DFT results

formula & space group & system & theory & result & expt. \\
\hline
AlLiSiGeO$_6$ & P2, #3 & - & TASK & calculated E$_{gap}$ 6.99 eV & - \\
CuN$_2$H$_6$Br(001) surface & C2/c, #15 & H-terminated, with a half-occupied layer of Cu and NH beneath, from the bulk band edges & HSE06 & surface electron affinity χ 0.98 eV & - \\
GaZnY(10-10) surface & P6$_3$/mmc, #194 & ZnGa-terminated, with 2 Y beneath & r²SCAN & surface energy γ 1.72 J/m2 & - \\
A-type Y2O3 & P-3m1 & - & TM & calculated lowest direct band-gap energy E$_{dir}$ 4.485 eV & Y2O3 (cubic, Ia-3): band gap 5.6 eV \\
scandium tellurate (Sc$_2$TeO$_6$) & P4$_2$/mnm, #136 & antisite Sc on the Te sublattice (Sc$_\text{Te}$) & HSE06 & (3−/2−) charge transition level above the VBM 1.28 eV; (3−/2−) charge transition level below the CBM 3.07 eV & - \\
Ca2SnSbO6 & P21/m & - & r²SCAN & calculated E$_{gap}$ 0.00 eV & - \\
ScRh2Si & Cmcm & - & r²SCAN & mean Bader charge on scandium atoms 1.61 e; mean Bader charge on rhodium atoms -1.05 e; mean Bader charge on silicon atoms 0.50 e & - \\
filled skutterudite Fe$_4$LaP$_{12}$ & - & neutral P-site vacancy (V$_\text{P}$), P-rich & r²SCAN & energy of formation 2.59 eV & - \\